Calculated properties

At the r2SCAN with the gap of HSE06, with independent particles level, Li5Cu2Ni3O10 (space group #2) (gap: HSE06, wavelength: 248, period: 100, width: 30, height: 150) shows a film's refractive index n at 248 nm of 2.30 and a film's extinction coefficient k at 248 nm of 1.66.